Simulation summary

crystal	space group	case	method	remark	result
SrAl2Se4	Cccm	-	r2SCAN+rVV10	without LO-TO splitting	top zone-centre optical mode 439 cm-1
MoS2(0001) [P6_3/mmc] on a XeF4(10-2) [P2_1/c] substrate	-	-	r2SCAN+rVV10 with HSE06 band edges	-	valence band offset of MoS2 with respect to XeF4 3.91 eV; conduction band offset of MoS2 with respect to XeF4 0.704 eV
BP(100) [F-43m] covered by Cs2SnCl6(100) [Fm-3m]	-	-	r2SCAN+rVV10	-	W_sep 0.124 J m⁻²; shortest interfacial contact distance 3.35 angstrom; interfacial dipole energy -0.492 eV
SrBaNI	P-3m1	-	r²SCAN	-	average volume per atom 29 Å^3/atom
Mg2Mn3TiS8	C2/m	-	r²SCAN	-	rigidity modulus 18.7 GPa; Young modulus 51.7 GPa; Poisson coefficient 0.38; crystal density 3.12 g/cm^3; hydrostatic bulk modulus 70.8 GPa; universal anisotropic index 5.7
CrUSe3	Pnma	-	r²SCAN	-	electric field gradient Vzz at Cr 1.05 ×10²¹ V/m²; Cr quadrupolar asymmetry parameter ηQ 0.12; Cr quadrupolar coupling constant CQ (absolute value) 3.80 MHz; highest zero-field quadrupole resonance frequency of the Cr nuclei 1.90 MHz
Pd(100) [Fm-3m] covered by La2O3(0001) [P-3m1]	-	-	r2SCAN+rVV10	this method missed its lab check	out-of-plane optical permittivity ε∞,⊥ of the film 4.42
Y2NiCoO6	P2_1/c	T = 300 K	r2SCAN+U	-	phonon frequency at which cumulative κ_lat reaches 50% of the total 79 cm-1; phonon frequency at which cumulative κ_lat reaches 90% of the total 219 cm-1
CaS2O7	P-1	-	r2SCAN shifted to the HSE06 gap	-	direct absorption onset at α = 1 μm⁻¹ 8.49 eV; calculated absorption onset energy minus bandgap 0.82 eV; direct absorption onset at α = 10 μm⁻¹ 9.14 eV; α_dir(589 nm) 0.00 per μm; photovoltaic efficiency limit of a 0.5 μm film from direct optical transitions 0.0 %
RbOH	Cmc21	-	r²SCAN	-	average volume per atom 16 Å^3/atom
Bi3ScSe6	P2_1/m	-	HSE06 with spin–orbit coupling	-	σ/τ at zero doping and T = 300 K 3.1e-05 ×10¹⁸ per Ω m s; σ/τ at zero doping and T = 600 K 0.020 ×10¹⁸ per Ω m s; σ/τ at zero doping and T = 900 K 0.20 ×10¹⁸ per Ω m s
NaMg2V3O10	P-1	-	r²SCAN	-	static εr 8